First-principles data

CSe2 in Pa-3, at p = 1 GPa | LDA | H − H(R-3c): 1.350 meV atom⁻¹